crystal & space group & theory & volume of the conventional unit cell (hexagonal axes, 24 atoms) [Å³] \\
\hline
CoNb$_3$RhV$_3$ & #146 & HSE & 349.1 \\